Computed values

Co6BSn2 in No. 189 by PET-OMat-S (machine-learned potential) (remark: without LO-TO splitting) => highest zone-center phonon 567 cm-1
Ag2YO4 in No. 15 by r2SCAN (remark: without LO-TO splitting) => highest zone-center phonon 579 cm-1
NaBN2H6 in No. 14 by r2SCAN (remark: without LO-TO splitting) => highest zone-center phonon 3489 cm-1
TiNiSi-type CoMnGe by r2SCAN (remark: without LO-TO splitting) => highest zone-center phonon 317 cm-1
Ta2MgO6 in No. 38 by HISS (remark: without LO-TO splitting) => highest zone-center phonon 1026 cm-1
LaSrON in No. 51 by r2SCAN (remark: without LO-TO splitting) => highest zone-center phonon 492 cm-1
FeLa2SbO7 in No. 74 by r²SCAN+U (remark: without LO-TO splitting) => highest zone-center phonon 712 cm-1
Dy2EuS4 in No. 62 by r2SCAN (remark: without LO-TO splitting) => highest zone-center phonon 342 cm-1
AlCuPt2 in No. 47 by HSE06 (remark: without LO-TO splitting) => highest zone-center phonon 300 cm-1
ThV2O7·2H2O in No. 2 by r2SCAN (remark: without LO-TO splitting) => highest zone-center phonon 3700 cm-1
Co2YP2 in No. 139, -2.4% biaxial strain in the (100) plane, other dimensions held by PBEsol (remark: without LO-TO splitting) => highest zone-center phonon 452 cm-1
HfY2O5 in No. 63 by r2SCAN (remark: without LO-TO splitting) => highest zone-center phonon 715 cm-1
Pd4Ta in No. 87 by MACE-MPA-0 (machine-learned potential) (remark: without LO-TO splitting) => highest zone-center phonon 189 cm-1
CuAl in No. 191, +1.2% uniaxial strain along [1-100] by PBEsol (remark: doubtful: the k-mesh, or the interpolation on it, may be too coarse; without LO-TO splitting) => highest zone-center phonon 360 cm-1
Nb8AsP7 in No. 35, -0.8% biaxial strain in the (010) plane by r2SCAN (remark: without LO-TO splitting) => highest zone-center phonon 400 cm-1
CdNi2Ca in No. 166, on the lattice of BaNi2Cd by PBEsol (remark: without LO-TO splitting) => highest zone-center phonon 231 cm-1
TiGe in No. 63, on the lattice of ZrGe by HSE06 (remark: without LO-TO splitting) => highest zone-center phonon 256 cm-1
WNi4 in R-3m, on the lattice of WPd4 by PET-OMat-S (machine-learned potential) (remark: without LO-TO splitting) => highest zone-center phonon 145 cm-1
stibnite-type Bi2S3 by revTPSS (remark: without LO-TO splitting) => highest zone-center phonon 293 cm-1
montebrasite (LiAlPO5H) by r2SCAN (remark: without LO-TO splitting) => highest zone-center phonon 3550 cm-1
In2Rh in No. 225 by HISS (remark: without LO-TO splitting) => highest zone-center phonon 168 cm-1
AlGaIn2Sb4 in No. 115 by PET-OMAD-S (machine-learned potential) (remark: without LO-TO splitting) => highest zone-center phonon 308 cm-1
Mg3ZnO4 in Pmmm, +2.4% biaxial strain in the (001) plane by PBEsol (remark: without LO-TO splitting) => highest zone-center phonon 552 cm-1
InGaSb2 in R3m by PET-MAD-S 1.6 (machine-learned potential) (remark: without LO-TO splitting) => highest zone-center phonon 213 cm-1